We ran r2SCAN on V12Pt3As in Pmmm and found that its total spin moment is 0.00 μB per formula unit. We ran HSE12s on BaLaFeBiO$_6$ in Cm and found that its total spin moment is 4.03 μB per formula unit.